Calculated properties

Crystal	Symmetry	Theory	Remark	Total spin moment [μB/formula unit]
TaNbCo4	F-43m	GGA-PBEsol	-	1.08
ytterbium titanate	Fd-3m	revPBE	-	2.00
AgNiVO4	P4122	r2SCAN+rVV10	the magnetic order is undecided	2.00
KYNi3As3O	P4/mmm	r²SCAN	-	0.00
MnWP2	P63/mmc	HSE	other calculations of this phase find no net moment	2.64
HgVF4	I41md	r²SCAN	-	0.00
Th3P4-type La3S4	-	HSEsol	-	0.00
KBaCu2Sb2	P-3m1	r²SCAN	-	0.00
BiCu15CdZn8Ge7S32	P1	r2SCANh	-	0.00
Ni4IrSnP	P4/mmm	r²SCAN	-	0.00
Co2UN2	P4mm	r²SCAN	the magnetic order is undecided	3.06
V2OS2	I4/mmm	r2SCAN+D4	-	0.00
MnCu5	C2/m	r²SCAN	-	4.12
Rh2BeP2	P42/nmc	r²SCAN	-	0.00
KMnS2	C2/c	HSEsol	other calculations of this phase find no net moment	2.0
CoNi	P-6m2	LDA	-	2.27
Ca4CoCuAg2N2	I4/mmm	r²SCAN	another spin order may be lower	1.47
Mn3TiO8	P63mc	r2SCAN+U	-	9.0
KMnMoO4F	C2/c	HSE	-	0.00
In4SnTe8	R3m	HSEsol	-	0.00
Pt3PdNi4	Pmm2	AM05	another spin order may be lower	3.85
NaHMn2O5	Cm	BLYP	not the ground state	6.29
Y2NbSiN5	Ima2	r²SCAN	-	0.00
Cs2Al4O7	C2	r²SCAN	-	0.00
MgZn4S5	P3m1	r2SCAN+rVV10	-	0.00
tetragonal PdBi2	-	r²SCAN	-	0.00
B20 rhodium germanide	-	r²SCAN	-	0.00
CrPt2Zn	P4/mmm	BEEF-vdW	-	0.00
Tl2Ag2HfSe4	C2/m	r2SCAN+rVV10	-	0.00
MgZnO2	Pmc21	HSEsol	-	0.00
NaSr5Si2Bi	Imm2	r²SCAN	-	0.00
TlNbS3	P63mc	r²SCAN	-	0.00